Task: estimate the GGA-PBEsol result for SnPb4SSe4 (space group C2/m).
Answer: unit cell volume (Z = 2) 547.9 Å³

Q: What does r²SCAN give for ZrRh3B (space group Pm-3m)?
A: The cell volume V (Z = 1) is 69.43 Å³ and the volume per atom is 13.89 Å³.